{"formula": "ZrFe4P12", "sg": "Im-3", "xc": "r²SCAN", "net magnetic moment [μB/formula unit]": 0.00}
{"formula": "Ta2V2WFe", "sg": "P4mm", "xc": "PBEsol+SOC", "net magnetic moment [μB/formula unit]": 0.27}
{"formula": "Cu4FeSi2S7", "sg": "C2", "xc": "TASK", "remark": "not the ground state", "net magnetic moment [μB/formula unit]": 4.00}
{"formula": "CsAuBi", "sg": "Imma", "xc": "r2SCAN+rVV10", "net magnetic moment [μB/formula unit]": 0.00}
{"formula": "YMn4Ga4Al4", "sg": "I4/mmm", "xc": "r²SCAN", "net magnetic moment [μB/formula unit]": 11.03}
{"formula": "KAgMnS2", "sg": "I-4m2", "xc": "PW91", "remark": "not the ground state", "net magnetic moment [μB/formula unit]": 5.0}
{"formula": "hibonite (CaAl12O19)", "xc": "r²SCAN", "net magnetic moment [μB/formula unit]": 0.00}
{"formula": "EuPtGe3", "sg": "I4mm", "xc": "GGA-PBEsol", "remark": "other calculations of this phase find no net moment", "net magnetic moment [μB/formula unit]": 6.73}
{"formula": "Ba3B2N4", "sg": "C2/m", "xc": "GGA-PBE", "net magnetic moment [μB/formula unit]": 0.00}
{"formula": "C4H2BN", "sg": "R3m", "xc": "r2SCAN+rVV10", "net magnetic moment [μB/formula unit]": 0.00}
{"formula": "La6TeO12", "sg": "R-3", "xc": "r²SCAN", "net magnetic moment [μB/formula unit]": 0.00}
{"formula": "Sr2SnRuO6", "sg": "C2/m", "xc": "r²SCAN", "remark": "another spin order may be lower", "net magnetic moment [μB/formula unit]": 2.0}
{"formula": "Ti5MnSb3", "sg": "P63/mcm", "xc": "r²SCAN", "net magnetic moment [μB/formula unit]": 1.06}
{"formula": "FeI3", "sg": "P-31m", "xc": "DFT-LDA", "remark": "other calculations of this phase find no net moment", "net magnetic moment [μB/formula unit]": 3.24}
{"formula": "Na5Au3O2", "sg": "P4/mmm", "xc": "r²SCAN", "net magnetic moment [μB/formula unit]": 0.00}
{"formula": "LaCuAl3", "sg": "I4mm", "xc": "r²SCAN", "net magnetic moment [μB/formula unit]": 0.00}
{"formula": "Np2Ni2In", "sg": "P4/mbm", "xc": "PBEsol+SOC", "remark": "not the ground state", "net magnetic moment [μB/formula unit]": 6.10}
{"formula": "Th2GeI2", "sg": "R-3m", "xc": "r2SCAN+D4", "net magnetic moment [μB/formula unit]": 0.00}
{"formula": "SrRhPdH3", "sg": "I4mm", "xc": "GGA-PBEsol", "net magnetic moment [μB/formula unit]": 0.00}
{"formula": "AgCuZnGeTe4", "sg": "I-4", "xc": "r2SCANh", "net magnetic moment [μB/formula unit]": 0.00}
{"formula": "Al2CrV3O12", "sg": "C2/m", "xc": "r2SCAN+U", "remark": "the magnetic order is undecided", "net magnetic moment [μB/formula unit]": 3.00}
{"formula": "InGaTe2", "sg": "R3m", "xc": "r²SCAN", "net magnetic moment [μB/formula unit]": 0.00}
{"formula": "FeCo3Si4", "sg": "R3", "xc": "DFT-LDA", "net magnetic moment [μB/formula unit]": 0.37}
{"formula": "Ni4Ag4Ge", "sg": "I4/mmm", "xc": "optB88-vdW", "remark": "another spin order may be lower", "net magnetic moment [μB/formula unit]": 0.60}
{"formula": "Co5Ge", "sg": "P21/m", "xc": "r²SCAN", "net magnetic moment [μB/formula unit]": 8.63}
{"formula": "Fe3Ir5", "sg": "Cmmm", "xc": "r²SCAN", "net magnetic moment [μB/formula unit]": 0.00}
{"formula": "Ba3In2O6", "sg": "I4/mmm", "xc": "r²SCAN", "net magnetic moment [μB/formula unit]": 0.00}
{"formula": "Cu5Pd2O8", "sg": "Immm", "xc": "r²SCAN", "net magnetic moment [μB/formula unit]": 0.99}
{"formula": "Mg2Ni3Sn", "sg": "P-3m1", "xc": "r²SCAN", "net magnetic moment [μB/formula unit]": 0.00}
{"formula": "MnFe4PtNi4", "sg": "P4mm", "xc": "GGA-PBEsol", "remark": "another spin order may be lower", "net magnetic moment [μB/formula unit]": 14.73}
{"formula": "GdTl2", "sg": "Cmmm", "xc": "r²SCAN", "net magnetic moment [μB/formula unit]": 0.00}
{"formula": "double perovskite Ba2MnWO6", "sg": "Fm-3m", "xc": "HSE", "remark": "not the ground state", "net magnetic moment [μB/formula unit]": 5.00}